## Y5Sb3 in P6_3/mcm
r2SCAN meta-GGA results
photon-energy span of the hyperbolic band: 0.00 eV
C* value in CIELAB colour space: 4
lightness in CIE L*a*b* colour space: 67
CIE a*: 4
color coordinate b*: 0.0
lowest plasma energy Ep over electric-field directions: 2.10 eV

## TaW in Cmmm
r2SCAN+rVV10 results
photon-energy span of the hyperbolic band: 0.00 eV
C* value in CIELAB colour space: 3
lightness in CIE L*a*b* colour space: 79
CIE a*: 1
color coordinate b*: 3
lowest plasma energy Ep over electric-field directions: 7.76 eV

## Ni6ZnSn in P-6m2
r2SCAN meta-GGA results
photon-energy span of the hyperbolic band: 0.00 eV
C* value in CIELAB colour space: 5
lightness in CIE L*a*b* colour space: 83
CIE a*: 0.00
color coordinate b*: 5
lowest plasma energy Ep over electric-field directions: 1.85 eV